Simulation summary

We ran r2SCAN meta-GGA on MnP-type IrSi and found that its unit-cell volume is 113.0 Å³ and its number of atoms in the cell is 8.
When KNaNbOF₅ in No. 33 is calculated with r2SCAN meta-GGA, the unit-cell volume is 567.0 Å³ and the number of formula units Z is 4.